Task: estimate the HSE06 hybrid DFT result for orthorhombic sodium protactinium uranium oxide (NaPa2UO8) (F222, #22).
Answer: calculated least direct gap 3.16 eV

Task: estimate the r2SCAN meta-GGA result for orthorhombic Ba-Sr-Au compound BaSr3Au3 (Cmcm, #63).
Answer: unscreened plasma energy of free electrons 2.29 eV, least unscreened plasma energy over polarisations 1.96 eV, lowest plasmon 3.34 eV, width of clear window above plasmon 0.00 eV, plasmonic quality −ε1/ε2 at 633 nm 0.90 and sunlight absorbed by an opaque piece 39 %

Q: What does r2SCAN meta-GGA give for orthorhombic AgAuCo2Cu2Sn2 (Pmmm, #47) (2:2 superlattice)?
A: The volume is 15 Å³/atom.

Q: What does r2SCAN+rVV10 give for rhombohedral potassium lanthanum terbium selenide (K4LaTb3Se8) (R-3m, #166) (remark: 4f levels left out)?
A: The calculated band gap is 2.3 eV.